crystal	space group	method	result
cubic perovskite rubidium cobalt trifluoride	-	B3LYP	unit cell volume 72.85 Å³; number of formula units Z 1; volume per atom 14.57 Å³
BaPtNiAs2	I-4m2	AM05	unit cell volume 206.9 Å³; number of formula units Z 2
NaIrTe2	P-3m1	DFT (r2SCAN)	unit cell volume 100.6 Å³; number of atoms in the cell 4; volume per atom 25.15 Å³
Bi2BrF7	Cm	r2SCAN+rVV10	unit cell volume 305.6 Å³; number of formula units Z 2
GaAl3As4	R3m	GFN1-xTB (tight binding)	unit cell volume (hexagonal axes) 534.2 Å³; number of formula units Z 3; volume per atom 22.26 Å³
Sr2RuO6I	P4/nmm	DFT (r2SCAN)	unit cell volume (20 atoms) 317.2 Å³
MoGeBi	P2/c	r2SCAN+rVV10	unit cell volume 1565 Å³; number of atoms in the cell 72
TlNbF8	Amm2	SevenNet-0 (machine-learned potential)	unit cell volume (Z = 2) 294.5 Å³